DFT results

Calculations on RbAuSe2 in Immm with r2SCAN+rVV10 yield a mass per unit volume of 6.40 g/cm^3 and an atomization energy per atom of 3.13 eV per atom. Calculations on Cl1 H1 O3 Si2 in P1 with optB86b-vdW yield a mass per unit volume of 1.97 g/cm^3 and an energy above the convex hull of competing phases of 31 meV/atom. With DFT (r2SCAN), we obtain for Br2 O1 Si1 in P-4 a mass per unit volume of 2.58 g/cm^3, an energy above the convex hull of competing phases of 37 meV/atom and an atomization energy per atom of 4.21 eV per atom. With DFT (PBEsol), we obtain for B2 Fe1 Ru1 Ti2 in Pmn21 a mass per unit volume of 7.02 g/cm^3 and a DOS at E_F of 0.58 per eV per atom. Calculations on Fe2Ga2S5 in P63/mmc with r2SCAN+rVV10 yield a mass per unit volume of 4.03 g/cm^3, an atomization energy per atom of 4.14 eV per atom and a DOS at E_F of 0.56 per eV per atom. Calculations on SmTcIrP2 in P4/nmm with DFT-LDA yield a mass per unit volume of 10.47 g/cm^3 and a DOS at E_F of 0.53 per eV per atom. Calculations on H2 Pd1 Rh2 in I-4m2 with DFT (r2SCAN) yield a mass per unit volume of 10.38 g/cm^3, an atomization energy per atom of 3.90 eV per atom and a DOS at E_F of 0.515 per eV per atom. Calculations on Nb3 S6 Y1 in R32 with DFT (r2SCAN) yield a mass per unit volume of 4.62 g/cm^3, an energy above the convex hull of competing phases of 18 meV/atom and an atomization energy per atom of 5.74 eV per atom.